DFT (r2SCAN) run on Sc4RuAl (space group #15) finished: avg. Bader vol. (Sc) = 15.1 Å3, avg. Bader vol. (Ru) = 30.4 Å3, avg. Bader vol. (Al) = 39.8 Å3
r2SCAN+U+rVV10 run on CuRuI6 (space group C2/m) finished: avg. Bader vol. (Cu) = 12.5 Å3, avg. Bader vol. (Ru) = 15.8 Å3, avg. Bader vol. (I) = 38.2 Å3
DFT (r2SCAN) run on CoPd5Te (space group #123) finished: avg. Bader vol. (Co) = 11.4 Å3, avg. Bader vol. (Pd) = 16.8 Å3, avg. Bader vol. (Te) = 20.8 Å3
DFT (r2SCAN) run on Y4Fe3C5 (space group #12) finished: avg. Bader vol. (Y) = 15.4 Å3, avg. Bader vol. (Fe) = 17.4 Å3, avg. Bader vol. (C) = 13.6 Å3
DFT (r2SCAN) run on Si (elemental silicon) (space group #12) finished: avg. Bader vol. (Si) = 21.0 Å3
DFT (r2SCAN) run on V6GaAl (space group Pm-3) finished: avg. Bader vol. (V) = 13.2 Å3, avg. Bader vol. (Ga) = 18.1 Å3, avg. Bader vol. (Al) = 15.3 Å3
DFT (r2SCAN) run on SrPtAs2 (space group #63) finished: avg. Bader vol. (Sr) = 18.8 Å3, avg. Bader vol. (Pt) = 23.0 Å3, avg. Bader vol. (As) = 23.3 Å3
DFT (r2SCAN) run on Sc2Mn3Co (space group #12) finished: avg. Bader vol. (Sc) = 11.5 Å3, avg. Bader vol. (Mn) = 17.0 Å3, avg. Bader vol. (Co) = 18.6 Å3
DFT (r2SCAN) run on RaCu2O4 (space group #88) finished: avg. Bader vol. (Ra) = 26.1 Å3, avg. Bader vol. (Cu) = 10.4 Å3, avg. Bader vol. (O) = 12.6 Å3
DFT (r2SCAN) run on Mg2Au4ZnIn (space group #166) finished: avg. Bader vol. (Mg) = 5.6 Å3, avg. Bader vol. (Au) = 24.8 Å3, avg. Bader vol. (Zn) = 12.3 Å3, avg. Bader vol. (In) = 17.6 Å3
r2SCAN+rVV10 run on TaV2Te6 (space group #12) finished: avg. Bader vol. (Ta) = 15.6 Å3, avg. Bader vol. (V) = 11.6 Å3, avg. Bader vol. (Te) = 34.8 Å3
DFT (r2SCAN) run on Sr3Zn2Ga3 (space group Cmcm) finished: avg. Bader vol. (Sr) = 21.0 Å3, avg. Bader vol. (Zn) = 23.9 Å3, avg. Bader vol. (Ga) = 30.8 Å3